Calculated properties

Compound; Symmetry; System; Functional; Result
ZrTiO4; P2/c; H interstitial defect (H_i); r2SCAN with HSE06 band edges; "(+1/−1) transition level above the valence band 4.01 eV; (+1/−1) transition level below the conduction band 0.74 eV"
BiCuO2; P21/m; CB electrons; HSE06 + SOC; "thermoelectric power at 900 K and a carrier density of 1e+18 cm⁻³ -555 μV/K; thermoelectric power at 900 K and a carrier density of 1e+19 cm⁻³ -359 μV/K; thermoelectric power at 900 K and a carrier density of 1e+20 cm⁻³ -178 μV/K; thermoelectric power at 900 K and a carrier density of 1e+21 cm⁻³ -86 μV/K"
ZrPtGe; Pnma; valence-band holes; HSE06 + SOC; "thermoelectric power at 600 K and a carrier density of 1e+18 cm⁻³ -24 μV/K; thermoelectric power at 600 K and a carrier density of 1e+19 cm⁻³ -23 μV/K; thermoelectric power at 600 K and a carrier density of 1e+20 cm⁻³ -3 μV/K; thermoelectric power at 600 K and a carrier density of 1e+21 cm⁻³ 68 μV/K"
monoclinic Gd2O3; C2/m; -; r2SCAN; "vibrational free energy at 50 K 52 meV atom⁻¹; vibrational free energy at 100 K 50 meV atom⁻¹; vibrational free energy at 200 K 37 meV atom⁻¹; vibrational free energy at 298 K 16 meV atom⁻¹; vibrational free energy at 600 K -88 meV atom⁻¹; vibrational free energy at 1000 K -283 meV atom⁻¹"